First-principles data

[HSE06] LaAgIn5 (space group P4/mmm): lowest optical phonon at the zone centre (negative if imaginary) = 53.96 cm⁻¹
[r2SCAN+U] Ni2InO4 (space group Fd-3m): electrons per atom (filled shells, O 2p) = 5.0, band centre from the Fermi level (filled shells, O 2p) = -3.47 eV
[r2SCAN] ZnRh2Fe (space group P4/mmm, #123): volume = 13.2 Å³/atom
[r2SCAN+rVV10] Mg2VN3 (space group Cmc21): volume = 11.9 Å³/atom
[r2SCAN] Na2CrSb2S6 (space group C2/m), 121Sb Mössbauer spectrum: isomer shift against InSb (Sb) = -6.64 mm/s, quadrupole coupling (Sb) = -2.26 mm/s, field gradient Vzz (Sb) = 5.15 ×10²¹ V/m², field gradient's asymmetry (Sb) = 0.60
[r2SCAN+rVV10 with HSE06 band edges] NiTiO3(0001) on BaSe3(100): valence offset (film less substrate) = 0.15 eV, conduction offset (film less substrate) = 2.46 eV
[r2SCAN+rVV10] a-Ge0.34Te0.5S0.16 (remark: a learned potential made the glass): density = 4.902 g/cm³, Young's modulus = 22.209 GPa, mean coordination = 2.713, mean bond length = 2.558 Å, formation energy = -0.016 eV/atom
[r2SCAN+rVV10] Li2BaTcCl8 (space group P-1): mean electron mass = 49.00 m_e
[HSE06] Sn5S2SeTe2 (space group I4mm): calculated band gap = 0.37 eV
[r2SCAN] (100)-oriented CaCs2I4 surface (space group I4/mmm, #139), 9.1-Å-thick slab: surface energy = 0.13 J/m2
[r2SCAN] Ti2Ni9Ga (space group P4/mmm): shear modulus = 101 GPa, Young's modulus = 260 GPa, Poisson ratio = 0.29, density = 8.52 g/cm³, hydrostatic bulk modulus = 211 GPa, universal anisotropy index = 0.81
[r2SCAN] Ga2Rh2CoMnTi2 (space group P-4m2, #115): field gradient Vzz (Ti) = -0.52 ×10²¹ V/m², field gradient's asymmetry (Ti) = 0.77, quadrupole coupling size (Ti) = 3.12 MHz, highest NQR line (Ti) = 0.626 MHz, field gradient Vzz (Mn) = 0.23 ×10²¹ V/m², field gradient's asymmetry (Mn) = 0.00
[r2SCAN+rVV10] θ-Al2Cu: energy of formation = -0.15 eV/atom; vs lab value: formation enthalpy = -9.75 kcal/mol, or -0.141 eV/atom (298 K)
[r2SCAN + SOC] Cr2GaCsO8 (space group P-3m1, #164): valence spin splitting = 0.00 meV, valence spin splitting coefficient α = 0.00 eV Å, conduction spin splitting = 0.00 meV, conduction spin splitting coefficient α = 0.00 eV Å
[r2SCAN] Sc2CrMoN5 (space group P63/mmc): net moment = 0.07 μB/atom
[r2SCAN] SnGa5Sr3Ba2 (space group P-6m2, #187): bulk modulus = 37 GPa
[r2SCAN] PuGaSrO5 (space group C2/c, #15): electron density of states mass = 24 m_e, effective density of conduction states at 300 K = 2.9e+21 per cm³, distance to the next conduction band of its spin = 0.00 eV, distance to the conduction bottom of the other spin = 0.43 eV, hole mass = 3.8 m_e, hole density of states mass = 4.1 m_e
[r2SCAN] MnCrTa4 (space group P4/mmm, #123): permittivity at 633 nm (ε1) = 7.6, permittivity at 633 nm (ε2) = 32
[r2SCAN with HSE06 band edges] chalcopyrite GaAgS2, Ag self-interstitial (Ag(i)): transition level above valence band (+1/0) = 2.22 eV, transition level below conduction band (+1/0) = 0.03 eV
[r2SCAN shifted to the HSE06 gap] W2Gd2O9 (space group Pbcn, #60): refractive index at long wavelengths = 2.14, electronic permittivity = 4.58, refractive index at 589 nm = 2.20, birefringence at long wavelengths = 0.079, birefringence at 589 nm = 0.091, Abbe number = 27
[learned potential, on a structure that it relaxed and DFT didn't] V4SiSb2 (space group I4/mcm), (110) surface, slab: large: adsorption energy of O by a learned potential, on a structure that it relaxed and DFT didn't = -1.55 eV
[r2SCAN+rVV10] P21/c Pt5Se4(001) on Pnma Pd3B(001): work of separation = 1.75 J/m², shortest distance across = 2.15 Å, contact potential = 0.41 eV
[r2SCAN shifted to the HSE06 gap] YCeS3 (space group Pnma, #62): calculated onset above band gap = 0.04 eV, onset of direct absorption at 10 per μm = 3.74 eV, direct absorption at 589 nm = 5.0 per μm, efficiency of an ideal solar cell 0.5 μm thick by direct absorption = 29.0 %
[r2SCAN+rVV10] PdBa8O2 (space group C2/m, #12): net moment = 0.06 μB/atom
[r2SCAN+rVV10] SiSCl (space group P-1, #2): hole mass (at 4° from a) = 0.38 m_e, hole mass (at 17° from [1−1−1]) = 2.0 m_e, hole mass (at 12° from [01−1]) = 6.6 m_e
[LDA] ZnCdMg2O4 (space group P-4m2, #115): energy of formation = -2.22 eV/atom
[PBEsol] Au5Nb (space group Cmmm, #65): lowest optical phonon at the zone centre (negative if imaginary) = 61.63 cm⁻¹
[r2SCAN+rVV10] C18H14CuN8 (space group P-1): bulk over shear modulus = 3.04, longitudinal sound speed = 3.24 km/s, transverse sound speed = 1.55 km/s, mean sound speed = 1.74 km/s, Debye temperature = 236 K, minimum lattice thermal conductivity = 0.73 W/(m K)
[HSE06] Mg5S4Te (space group I-4m2, #119): lowest optical phonon at the zone centre (negative if imaginary) = 53.61 cm⁻¹
[r2SCAN+rVV10] ScNiSb(110) on TiO2(101) (I41/amd): work of separation = 1.37 J/m², shortest distance across = 1.96 Å, interface dipole = -1.04 eV
[r2SCAN] CrNb2Se4 (space group C2/m): elastic constant (C46) = 4.6 GPa
[r2SCAN] Y6Ag5Bi (space group Immm): states at the Fermi level per eV per atom of its element (Y 4d) = 1.02, states at the Fermi level per eV per atom of its element (Ag 4d) = 0.066, states at the Fermi level per eV per atom of its element (Bi 6s) = 0.014, states at the Fermi level per eV per atom of its element (Bi 6p) = 0.23